Simulation summary

According to DFT (r2SCAN), MgNi$_{2}$H$_{3}$ (space group Cmce) has an average H$_{2}$ desorption energy for complete release of 0.47 eV per molecule and a theoretical gravimetric H$_{2}$ release capacity of 2.09 %.

According to hybrid DFT (HSE06), Y incorporated on the Pd sublattice in L12 FePd$_{3}$ (space group Pm$\bar{3}$m) (1 in 24) (remark: doubtful: it includes the strain energy of another functional's geometry) has a substitution energy E$_{sub}$ of -1.6 eV.

According to r2SCAN+U, LiSrVF$_{6}$ (space group P$\bar{3}$1c) has an E$_{hull}$ of 10 meV per atom and a density ρ of 3.52 g/cm³.

At the DFT (r2SCAN) level, Zr$_{3}$NbPd$_{2}$ (space group P4/mmm) shows a Zr-4d N(E$_{F}$) per eV per Zr atom of 0.98, a Nb-4d N(E$_{F}$) per eV per Nb atom of 1.20 and a Pd-4d N(E$_{F}$) per eV per Pd atom of 0.22.

At the DFT (r2SCAN) level, CaMg$_{5}$Pd$_{2}$ (space group Immm) shows a density of states at the Fermi energy of 0.50 per eV per atom.

At the DFT (r2SCAN) level, CaIn$_{2}$S$_{4}$ (space group Cccm) shows a magnitude of the In quadrupole coupling constant of 204 MHz and a highest nuclear quadrupole resonance frequency of indium of 32.8 MHz.

At the r2SCAN with HSE06 band edges level, a Mg vacancy in MgGaF$_{5}$ (space group C222$_{1}$) shows an unpaired-spin count for q = +1 of 1, an unpaired-spin count for q = 0 of 0.00, an unpaired-spin count for q = -1 of 1 and an unpaired-spin count for q = -2 of 0.00.

At the DFT (PBEsol) level, MgHgGe2As4 (space group I-4) shows a formation energy per atom of -0.1 eV atom⁻¹.

According to r2SCAN+rVV10, Ba$_{5}$P$_{4}$ (space group Cmce) has an E$_{hull}$ of 0.0 meV per atom, an atomisation energy per atom of 4.10 eV atom⁻¹ and a density ρ of 4.63 g/cm³.

According to DFT (r2SCAN), the Sc$_{5}$Sn$_{3}$ (0001) surface (space group P6$_{3}$/mcm) (top layer half a plane of Sc, then Sc$_{3}$Sn$_{3}$) has a workfunction of 2.9 eV.

At the hybrid DFT (HSE06) level, N migration by the interstitial mechanism in SnO2 (rutile, charge +1, unpaired electrons: 2) (remark: If the spin changes on the way, to 0 unpaired electrons, the barrier in r2SCAN could be as low as 1.06 eV; If the spin changes on the way, to 0 unpaired electrons, the barrier in HSE06 could be as low as 1.03 eV; this method missed its lab check) shows a migration barrier along [1 $\bar{1}$ 0] of 1.74 eV.

At the HSE06+SOC level, hole transport in Y$_{6}$MoO$_{12}$ (space group R$\bar{3}$) shows an absolute Seebeck coefficient S(T = 300 K) at doping level N = 1e+18 cm⁻³ of 766 uV/K, an absolute Seebeck coefficient S(T = 300 K) at doping level N = 1e+19 cm⁻³ of 567 uV/K, an absolute Seebeck coefficient S(T = 300 K) at doping level N = 1e+20 cm⁻³ of 370 uV/K and an absolute Seebeck coefficient S(T = 300 K) at doping level N = 1e+21 cm⁻³ of 178 uV/K.